{"compound": "MnAg3Au12", "space_group": "P4/mmm, No. 123", "method": "r2SCAN", "E_hull [meV atom⁻¹]": 7, "cohesive energy (E_coh) [eV per atom]": 3.40, "DOS at the Fermi level [per eV per atom]": 0.27, "γ_band [mJ/(mol K²)]": 10.4, "crystal density [g cm⁻³]": 16.42, "ΔH_f (incl. SOC) [eV per atom]": -0.099}
{"compound": "Mg2Y", "space_group": "I4/mmm, No. 139", "method": "PBEsol", "lowest optical phonon frequency at Γ (imaginary shown as negative) [cm^-1]": 153.9, "directionally averaged linear coefficient of thermal expansion (CTE) at room temperature [×10⁻⁶ K⁻¹]": 16.68, "thermodynamic Grüneisen parameter γ_th at room temperature": 1.261, "C_p(300 K) [J/(mol K)]": 74.46, "entropy at 298.15 K [J/(mol K)]": 107.10}
{"compound": "MgFe6Ge4", "system": "film with its surfaces parallel to the (0001) planes, ca. 13 Å thick, in the ordered crystal's own setting, outermost Ge sites occupied by Pb", "method": "PBEsol+DMFT", "Sommerfeld constant [mJ/(mol K²)]": 174.9}
{"compound": "germanium-antimony-sulfur glass (19 at.% Ge, 45 at.% Sb and 36 at.% S)", "method": "r2SCAN+rVV10", "remark": "a learned potential made the glass", "vibrational entropy S_vib at room temperature [k_B per atom]": 4.69, "E_ZPE [meV atom⁻¹]": 29.5}
{"compound": "lacunar spinel V4GeSe8", "space_group": "F-43m", "method": "PBEsol+DMFT", "Sommerfeld constant [mJ/(mol K²)]": 81.28}
{"compound": "MnWO4(SeO3)", "space_group": "P2_1/c, No. 14", "method": "PET-OMat, harmonic, at constant volume, on a structure that the potential relaxed and DFT didn't", "constant-volume heat capacity C_V at 298 K (MLIP, harmonic approximation) [J/(mol K)]": 186}
{"compound": "CoIr3", "space_group": "Pm-3m, No. 221", "method": "PBEsol+DMFT", "Sommerfeld constant [mJ/(mol K²)]": 18.232}
{"compound": "LuPt", "space_group": "Pnma, No. 62", "method": "r2SCAN", "E_hull [meV atom⁻¹]": 0.0, "cohesive energy (E_coh) [eV per atom]": 6.39, "DOS at the Fermi level [per eV per atom]": 0.52, "γ_band [mJ/(mol K²)]": 2.44, "crystal density [g cm⁻³]": 14.85, "ΔH_f (incl. SOC) [eV per atom]": -1.351, "experimental value": "formation enthalpy = -236.8 kJ/mol (298 K, high temperature calorimetry)"}
{"compound": "ZrVSi", "space_group": "P4/nmm", "method": "r2SCAN", "E_hull [meV atom⁻¹]": 0.0, "cohesive energy (E_coh) [eV per atom]": 5.82, "DOS at the Fermi level [per eV per atom]": 0.43, "γ_band [mJ/(mol K²)]": 3.06, "crystal density [g cm⁻³]": 5.78}
{"compound": "WRuP", "space_group": "Pnma, No. 62", "method": "r2SCAN", "E_hull [meV atom⁻¹]": 58, "cohesive energy (E_coh) [eV per atom]": 6.25, "DOS at the Fermi level [per eV per atom]": 0.71, "γ_band [mJ/(mol K²)]": 4.98, "crystal density [g cm⁻³]": 13.02, "ΔH_f (incl. SOC) [eV per atom]": -0.345}
{"compound": "ordered Cs0.75Rb0.25Cl", "space_group": "Cmmm, No. 65", "method": "r2SCAN+rVV10", "isochoric molar heat capacity at 50 K [J/(mol K)]": 31.0, "isochoric molar heat capacity at 100 K [J/(mol K)]": 43.4, "isochoric molar heat capacity at 200 K [J/(mol K)]": 48.0, "isochoric molar heat capacity at 298 K [J/(mol K)]": 49.0, "isochoric molar heat capacity at 600 K [J/(mol K)]": 49.6, "isochoric molar heat capacity at 1000 K [J/(mol K)]": 49.8}
{"compound": "La2Mo2C3", "space_group": "C2/m, No. 12", "method": "PBEsol+DMFT", "Sommerfeld constant [mJ/(mol K²)]": 4.928}